Formula	Space group	Case	Method	Result
Ba4Rh2AuZn	#187	-	DFT-r2SCAN	volume per atom 38.3 Å³ per atom
β-HfNBr	-	at a temperature of 600 K	r²SCAN+rVV10	lattice thermal conductivity 6.3 W m⁻¹ K⁻¹; lattice thermal conductivity without isotope scattering 6.4 W m⁻¹ K⁻¹; lattice thermal conductivity including grain-boundary scattering (100 nm grains) 4.9 W m⁻¹ K⁻¹; lattice thermal diffusivity αL 3.0 mm²/s; volumetric specific heat at constant volume 2.13 MJ/(m³ K); Cv-weighted anharmonic phonon linewidth as % of frequency 1.5